Na2NbO2(AsO4) (C2/c) | r2SCAN meta-GGA | electron band mass: 2.60 m0
LiNaCs2Te2 (No. 72) | r2SCAN+rVV10 | electron band mass: 0.60 m0
MgRbH2F (No. 123) | DFT-LDA | electron band mass: 0.39 m0
AuYTe2 (No. 160) | r2SCAN+rVV10 | electron band mass: 0.47 m0